First-principles data

Task: estimate the PET-MAD-S 1.6 (machine-learned potential) result for PtPd₃As [C2/m, #12].
Answer: cell volume (Z = 4) 321.1 Å³

Q: What does r2SCAN+rVV10 give for PrLuSe3 [Cmcm]?
A: The cell volume is 519.8 Å³ and the number of atoms in the cell is 20.

Q: What does GGA-PBEsol give for InAl3As4 [P3m1]?
A: The conventional cell volume is 193.3 Å³, the number of formula units Z is 1 and the volume per atom is 24.16 Å³.

Task: estimate the r2SCAN+rVV10 result for Cs2FeF5 [P4/mmm].
Answer: conventional cell volume (8 atoms) 169.3 Å³

Task: estimate the r2SCAN meta-GGA result for Ca₂Rh [Fm3̄m, #225].
Answer: conventional cell volume 325.4 Å³, number of formula units Z 4 and volume per atom 27.12 Å³

Task: estimate the r2SCAN+rVV10 result for Tl₄OBr₂ [C2/m, #12].
Answer: unit cell volume (14 atoms) 394.8 Å³

Q: What does r2SCAN meta-GGA give for BaSrLaFeO₆ [F4̄3m, #216] (remark: not the ground state)?
A: The unit cell volume is 578.6 Å³, the number of atoms in the cell is 40 and the volume per atom is 14.47 Å³.

Q: What does r2SCAN meta-GGA give for PbZrO₃ [Pnma, #62]?
A: The unit cell volume (Z = 4) is 282.9 Å³ and the volume per atom is 14.15 Å³.

Task: estimate the r2SCAN+rVV10 result for Na₂S [P6̄2m, #189].
Answer: unit cell volume 186.0 Å³ and number of formula units Z 3

Task: estimate the r2SCAN+D3(BJ) result for B₂NP [Cm, #8].
Answer: unit cell volume 76.76 Å³ and number of formula units Z 2

Task: estimate the r2SCAN meta-GGA result for MgRhP [P2₁3, #198].
Answer: conventional cell volume (Z = 4) 205.6 Å³ and volume per atom 17.13 Å³

Task: estimate the r2SCAN meta-GGA result for BaMg3Pd [Pm-3m].
Answer: volume of the unit cell (5 atoms) 138.2 Å³

Q: What does r2SCAN meta-GGA give for PbSn₂MgS₄ [P2/m, #10]?
A: The cell volume (8 atoms) is 188.3 Å³.

Q: What does rev-vdW-DF2 give for ordered Ta₀.₅Nb₀.₅S₂ [P6̄m2, #187]?
A: The unit cell volume (6 atoms) is 116.7 Å³ and the volume per atom is 19.44 Å³.

Q: What does r2SCAN+U+rVV10 give for WBr₂F [Cmcm, #63]?
A: The volume of the conventional unit cell is 409.0 Å³ and the number of atoms in the cell is 16.

Task: estimate the r2SCAN meta-GGA result for nadorite (PbSbO₂Cl).
Answer: cell volume V 379.8 Å³ and number of atoms in the cell 20